Calculated properties

[r2SCAN+rVV10] K4Np3PuS8 (space group R-3m): hole mass (in the ab plane) = 0.63 m_e, hole mass (along c) = 40 m_e
[r²SCAN] CsAsO3 (space group P21/c): density = 4.15 g/cm³, energy above competing phases = -22 meV/atom, cohesive energy = 4.09 eV/atom
[r²SCAN] Rb2PdF6 (space group P63mc) (remark: without LO-TO splitting): highest zone-center phonon frequency = 622 cm⁻¹
[r²SCAN] Mg2Ag7Sn2Bi (space group Cmmm), 119Sn Mössbauer effect: isomer shift against CaSnO3 or SnO2 (Sn) = 2.10 mm/s, quadrupole splitting (Sn) = -0.49 mm/s, field gradient Vzz (Sn) = 5.24 ×10²¹ V/m², field gradient's asymmetry (Sn) = 0.89
[r2SCAN+rVV10] C6H5ClN6 (space group Pc): mean Bader basin volume (C) = 8.1 Å³, mean Bader basin volume (H) = 5.3 Å³, mean Bader basin volume (N) = 14.5 Å³, mean Bader basin volume (Cl) = 30.5 Å³
[DD-RSH-CAM] BaCu2GeSe4 (space group P3121), N on Se's site, site 6c at 0.11 0.77 0.5: transition level above valence band (0/-1) = 0.89 eV, transition level below conduction band (0/-1) = 1.24 eV
[r²SCAN] Li2CaAl2Ge2 (space group R-3m): quadrupole coupling size (Ca) = 0.413 MHz, highest NQR line (Ca) = 0.089 MHz, field gradient Vzz (Al) = -0.13 ×10²¹ V/m², field gradient's asymmetry (Al) = 0.00, quadrupole coupling size (Al) = 0.471 MHz, highest NQR line (Al) = 0.141 MHz
[r²SCAN] Sr3Ir3Ga8 (space group Immm): formation energy = -0.5 eV per atom
[HSE] magnesium orthotellurate (Mg3TeO6) (space group R-3), Mg_i center (remark: further charges may be stable): transition level above valence band (+2/+1) = 4.12 eV, transition level below conduction band (+2/+1) = 0.99 eV, transition level above valence band (+1/0) = 4.21 eV, transition level below conduction band (+1/0) = 0.89 eV
[r2SCAN+rVV10] K6Te2Se (space group Immm): volume = 42 Å³ per atom
[r2SCAN with spin–orbit coupling] Na2W4O13 (space group C2/m): undoped conductivity over relaxation time (best conducting, 900 K) = 0.0014 ×10¹⁸ per Ω m s, undoped conductivity over relaxation time (second, 900 K) = 0.00014 ×10¹⁸ per Ω m s, undoped conductivity over relaxation time (third, 900 K) = 3e-07 ×10¹⁸ per Ω m s
[HSE06+D3] Li2H6SO3 (space group Amm2): volume = 9 Å³ per atom
[r²SCAN] Sr2CuF6 (space group Cmce): other spins edge below the valence band top = 0.02 eV, other spins edge above the conduction band bottom = 2.88 eV
[r²SCAN] LiBa3PtO6 (space group R-3c): sizes of spin moments (with spin-orbit coupling, Pt) = 0.18 μB, net spin moment (with spin-orbit coupling) = 0.55 μB per formula unit
[r²SCAN] BaBi2F8 (space group C2/m): mean phonon frequency (Ba) = 88 cm-1, mean phonon frequency (Bi) = 110 cm-1, mean phonon frequency (F) = 231 cm-1
[DFT-LDA] beryllium selenide (BeSe) (space group P4/nmm), -0.5% uniaxial strain along [100]: lowest optical phonon at the zone centre (negative if imaginary) = 131.5 cm⁻¹
[r2SCAN+rVV10] Cs2PdH2 (space group Pnnm): nearest neighbours (Pd–H) = 1.68 Å, nearest neighbours (Cs–H) = 3.03 Å
[r²SCAN] CuTa2Te4 (space group Pm): mean Bader basin volume (Cu) = 16.5 Å³, mean Bader basin volume (Ta) = 16.1 Å³, mean Bader basin volume (Te) = 31.0 Å³
[r²SCAN] Ag2GaAl (space group R3m): formation energy = 0.0 eV per atom
[optB88-vdW] RbCl2 (space group I4/mmm): lowest optical phonon at the zone centre (negative if imaginary) = 27.38 cm⁻¹
[r2SCAN+U] alpha-nickel pyrophosphate, at 300 K: cubic forces at classical thermal displacements percent of harmonic = 13, four phonon percent of heat carrying phonons scattering = 9, tunnelling percent of conductivity = 10
[r2SCAN+rVV10] BaSn2P2 (space group R-3m): bulk modulus = 48 GPa
[HSE06 with spin–orbit coupling] CsAg3S2 (space group C2/m): undoped Seebeck coefficient (second, 900 K) = -736 μV/K, undoped Seebeck coefficient (third, 900 K) = -663 μV/K
[r2SCAN+rVV10 with HSE06 band edges] tetragonal ThOS(001) with a cubic CdS(110) overlayer: valence offset (film less substrate) = 0.08 eV, conduction offset (film less substrate) = 0.35 eV
[r2SCAN+rVV10 shifted to the HSE06 gap] Na2Pb2O3 (space group C2/m): refractive index at long wavelengths = 2.23, electronic permittivity = 4.97, refractive index at 589 nm = 2.40, birefringence at long wavelengths = 0.146, birefringence at 589 nm = 0.184, onset of direct absorption at 1 per μm = 2.73 eV
[r²SCAN] SrCuGaGe2 (space group I-4m2): electrons per atom (filled shells, Cu 3d) = 9.8, band centre from the Fermi level (filled shells, Cu 3d) = -3.32 eV, electrons per atom (filled shells, Ga 4s) = 1.2, band centre from the Fermi level (filled shells, Ga 4s) = -7.18 eV, electrons per atom (filled shells, Ga 4p) = 2.2, band centre from the Fermi level (filled shells, Ga 4p) = -4.72 eV
[MACE-MPA-0 (machine-learned potential)] MgAlBr6 (space group Fm-3m): shear modulus (Hill average) = 3.79 GPa, Young's modulus (Hill average) = 10.83 GPa, elastic constant C11 = 46.48 GPa, elastic constant C12 = 14.40 GPa, elastic constant C44 = 0.52 GPa, Poisson's ratio (Hill average) = 0.428
[r2SCAN+D4] BiGeTe3 (space group P-31m): exfoliation energy = 14.2 meV/Å², exfoliation energy without the dispersion term = 4.08 meV/Å²
[PET-OMat-S (machine-learned potential)] MgZn2S3 (space group I-4m2), at 1 GPa: mean lattice thermal conductivity at 300 K = 15.08 W/(m K), lattice thermal conductivity across the c axis at 300 K = 16.50 W/(m K), mean lattice thermal conductivity at 300 K with a single isotope of each element = 15.65 W/(m K)
[HSE12s] Al5Te6 (space group C2/m): computed band gap = 0.0 eV
[r²SCAN] Dy3Ag4Sn4 (space group Immm): unscreened plasma energy of free electrons = 3.02 eV, least unscreened plasma energy over polarisations = 2.18 eV, lowest plasmon = 12.76 eV, sunlight absorbed by an opaque piece = 49 %, daylight through a 10 nm film = 24 %, width of hyperbolic range = 0.00 eV
[RPBE] half-Heusler MgAuSn (110), slab: large: adsorption energy of H by RPBE = 0.108 eV